| Formula | Functional | one-dimensional r.m.s. amplitude of vibration of holmium atoms at 298 K [angstrom] | one-dimensional r.m.s. amplitude of vibration of scandium atoms at 298 K [angstrom] | one-dimensional r.m.s. amplitude of vibration of oxygen atoms at 298 K [angstrom] |
|---|---|---|---|---|
| perovskite holmium scandium oxide | DFT-r2SCAN | 0.072 | 0.063 | 0.083 |